Calculated properties

| formula | space group | functional | remark | result |
|---|---|---|---|---|
| P2Se3 | P21/c | r2SCAN+rVV10 | - | net magnetic moment 0.00 μB/formula unit |
| hexagonal K3Bi7O9Se3 | P63, No. 173 | r2SCAN | - | net magnetic moment per formula unit 0.00 μB |
| YBi6S4 | R-3m | r2SCAN | - | magnetic moment 0.00 μB per formula unit |
| rhombohedral La3YO6 | R-3, No. 148 | r2SCAN | - | total spin moment per formula unit 0.00 μB |
| orthorhombic ZrSn3O8 | Pmn21, No. 31 | r2SCAN | - | total magnetic moment per formula unit 0.00 μB |
| LuCoGe | Pnma | r2SCAN | - | magnetic moment per formula unit 0.00 μB |
| tetragonal NaFeP | P4/nmm, No. 129 | r2SCAN | - | net moment per formula unit 0.00 μB |
| orthorhombic Sr4Fe2O7 | Cmce, No. 64 | PBE+U | - | total spin moment 0.00 μB per formula unit |
| B24As3P | R3m | r2SCAN+rVV10 | - | total spin moment per formula unit 0.00 μB |
| monoclinic Ru2Co3 | C2/m, No. 12 | LDA | another spin order may be lower | magnetic moment per formula unit 2.06 μB |
| orthorhombic Ta5NiRu6 | Immm, No. 71 | r2SCAN | - | total spin moment 0.00 μB/formula unit |
| Mn2SiO6 | P42/mnm | r2SCAN+U | - | total magnetic moment 0.00 μB per formula unit |
| orthorhombic nickel niobate (NiNb2O6) | Pbcn, No. 60 | optB86b-vdW | in its own antiferromagnetic order | magnetic moment per formula unit 0.00 μB |
| skutterudite Co2Ge3Te3 | - | r2SCAN | - | total spin moment 0.00 μB per formula unit |
| tetragonal ZrScCo4Al2 | P4/mmm, No. 123 | rev-vdW-DF2 | another spin order may be lower | total spin moment per formula unit 1.4 μB |
| tetragonal Al2TeO6 | P42/mnm, No. 136 | PBE | - | net moment 0.00 μB per formula unit |
| Ta3Mn8Si | P3m1 | r2SCAN | - | magnetic moment 0.00 μB per formula unit |
| tetragonal silver orthosilicate (Ag4SiO4) | P42/n, No. 86 | r2SCAN | - | net magnetic moment per formula unit 0.00 μB |
| triclinic NiV2Te2O10 | P-1, No. 2 | r2SCAN+U | - | magnetic moment 0.00 μB per formula unit |
| tetragonal Ba2NiH5 | I4mm, No. 107 | r2SCAN | - | magnetic moment 0.00 μB per formula unit |
| trigonal Li5Ge | P-3m1, No. 164 | r2SCAN | - | net magnetic moment per formula unit 0.00 μB |
| orthorhombic bismuth(III) oxide (Bi2O3) | Pccn, No. 56 | HSE06 | - | net moment 0.00 μB/formula unit |
| tetragonal Cu2MoO4 | I-4, No. 82 | r2SCAN | - | total magnetic moment 0.00 μB/formula unit |
| RbPbF3 | R3m | r2SCAN | - | total magnetic moment per formula unit 0.00 μB |